{"formula": "Ag2Al2Se3S", "sg": "C2", "xc": "r²SCAN", "electron polaron coupling constant α": 0.460, "polaron binding energy for electrons [meV]": 15, "electron effective mass including polaronic renormalisation [m_0]": 0.20, "effective longitudinal optical phonon frequency [meV]": 33}